DFT results

formula & space group & method & remark & photon energy hν at the 1 per micron onset of direct absorption [eV] & theoretical energy difference ΔE (absorption onset minus band gap) [eV] & photon energy hν at the 10 per micron onset of direct absorption [eV] & α at 589 nm (direct transitions only) [per μm] & ideal solar cell efficiency for a 0.5 μm thick absorber with direct absorption only [%] \\
\hline
NaVSi2O6 & C2/c, no. 15 & r²SCAN+U shifted to the HSE06 gap & - & 3.50 & 0.14 & 5.57 & 0.00 & 0.4 \\
KY2CuBr8 & P-1 & r²SCAN+rVV10 shifted to the HSE06 gap & - & 4.03 & 0.61 & 5.84 & 0.00 & 0.2 \\
Sr3CaCl4F4 & P4mm & r²SCAN shifted to the HSE06 gap & - & 7.77 & 0.62 & 8.23 & 0.00 & 0.0 \\
Co3U2O8 & Pnnm, no. 58 & r²SCAN+U shifted to the HSE06 gap & - & 4.07 & 0.38 & 4.36 & 0.00 & 0.1 \\
Rb2PtClF3 & Amm2 & r²SCAN shifted to the HSE06 gap & - & 4.59 & 0.75 & 5.87 & 0.00 & 0.0 \\
C12H30N2O7 & R3, no. 146 & r²SCAN+rVV10 shifted to the HSE06 gap & - & 6.65 & 0.06 & 7.08 & 0.00 & 0.0 \\
K3ZnB5O10 & P21/c & r²SCAN shifted to the HSE06 gap & - & 6.33 & 0.23 & 8.21 & 0.00 & 0.0 \\
KMg(NH)(NH2) & Pnma, no. 62 & r²SCAN shifted to the HSE06 gap & - & 3.27 & 0.16 & 4.94 & 0.00 & 2.2 \\
C4H6N4O3S2 & P-1 & r²SCAN+rVV10 shifted to the HSE06 gap & - & 4.47 & 0.07 & 4.50 & 0.00 & 0.0 \\
K2Sb2(SO4)F6 & P21/c, no. 14 & r²SCAN shifted to the HSE06 gap & - & 5.82 & 0.00 & 6.07 & 0.00 & 0.0 \\
C7H13IO5 & C2, no. 5 & r²SCAN+rVV10 shifted to the HSE06 gap & - & 5.01 & 0.10 & 5.06 & 0.00 & 0.0 \\
K5Li2NdF10 & Pnma, no. 62 & r²SCAN shifted to the HSE06 gap & 4f levels left out & 8.97 & 0.14 & 9.68 & 0.00 & 0.0 \\
Ba2Ca2OSe2F2 & I4/mmm & r²SCAN shifted to the HSE06 gap & - & 4.38 & 0.19 & 4.79 & 0.00 & 0.0 \\
C18H15N3O & P21, no. 4 & r²SCAN+rVV10 shifted to the HSE06 gap & - & 3.86 & 0.02 & 4.03 & 0.00 & 0.1 \\
C3H12NNaO8P2 & P-1, no. 2 & r²SCAN+rVV10 shifted to the HSE06 gap & - & 6.84 & 0.16 & 8.36 & 0.00 & 0.0 \\
Hf2ON2 & P1, no. 1 & r²SCAN shifted to the HSE06 gap & - & 3.64 & 0.57 & 4.18 & 0.00 & 1.3 \\
C3H10Cl5Hg2N & P-1, no. 2 & r²SCAN+rVV10 shifted to the HSE06 gap & - & 4.27 & 0.11 & 4.82 & 0.00 & 0.0 \\
LiCuGa2S4 & I-4, no. 82 & r²SCAN shifted to the HSE06 gap & - & 3.03 & 0.08 & 3.74 & 0.00 & 4.3 \\
Li5GaS4 & P21/m, no. 11 & r²SCAN shifted to the HSE06 gap & - & 4.21 & 0.26 & 4.95 & 0.00 & 0.0 \\
Ba2SrSn2O7 & I4/mmm, no. 139 & r²SCAN shifted to the HSE06 gap & - & 4.29 & 0.48 & 4.96 & 0.00 & 0.0 \\
Cs3HIBr & P21/m, no. 11 & r²SCAN+rVV10 shifted to the HSE06 gap & - & 4.23 & 0.41 & 4.91 & 0.00 & 0.0 \\
Ba3GeS5 & Pnma, no. 62 & r²SCAN+rVV10 shifted to the HSE06 gap & - & 3.34 & 0.17 & 4.41 & 0.00 & 1.9 \\
NaLi4TaO5 & C2/m & r²SCAN shifted to the HSE06 gap & - & 5.50 & 0.15 & 5.86 & 0.00 & 0.0 \\
LaPdF7 & P21/c & r²SCAN shifted to the HSE06 gap & - & 4.44 & 0.12 & 4.75 & 0.00 & 0.0 \\